DFT results

* copper indium gallium selenide Cu2InGaSe4 in I-4, #82, (101) face, terminated by Se over Ga, from the bulk band edges: HSE06 valence band maximum below the vacuum level 5.69 eV
* CaMn(CO3)2 in R-3, (0001) surface, ending in half a plane of Mn over CO3, from the bulk band edges: HSE06 valence band maximum below the vacuum level 5.99 eV